{"compound": "La2Au2Ga3", "space_group": "C2/m, no. 12", "method": "r2SCAN", "formation enthalpy [eV atom⁻¹]": -0.73}
{"compound": "Cs2ThI6", "space_group": "P-3m1, no. 164", "method": "PBEsol", "formation enthalpy [eV atom⁻¹]": -1.62}
{"compound": "SrRhPt", "space_group": "Imma", "method": "r2SCAN", "formation enthalpy [eV atom⁻¹]": -0.66}
{"compound": "KCaVBr6", "space_group": "C2/c, no. 15", "method": "r2SCAN+U+rVV10", "formation enthalpy [eV atom⁻¹]": -1.65}
{"compound": "Ba3Bi2TeO9", "space_group": "P-3c1, no. 165", "method": "r2SCAN+rVV10", "formation enthalpy [eV atom⁻¹]": -2.17}
{"compound": "TlAgMg2F6", "space_group": "Fm-3m, no. 225", "method": "r2SCAN", "formation enthalpy [eV atom⁻¹]": -2.91}
{"compound": "Cs2TaBr4I2", "space_group": "I4/mmm", "method": "r2SCAN", "formation enthalpy [eV atom⁻¹]": -1.52}
{"compound": "TlAc(BO3)2", "space_group": "C2/c", "method": "r2SCAN", "formation enthalpy [eV atom⁻¹]": -2.48}